{"compound": "PdSe2", "space_group": "P21/c", "system": "at 300 K", "method": "r2SCAN+rVV10", "wavenumber below which vibrational modes carry 50% of the heat current [cm⁻¹]": 45, "wavenumber below which vibrational modes carry 90% of the heat current [cm⁻¹]": 157}
{"compound": "CCu3S4", "space_group": "I-42m", "system": "+0.5% uniaxial strain along [001]", "method": "DFT-HSE06", "volume [Å³ per atom]": 16}